compound; symmetry; functional; cohesive energy with spin-orbit coupling [eV/atom]
K2IrH2F8; P21/c; r2SCAN meta-GGA; 3.74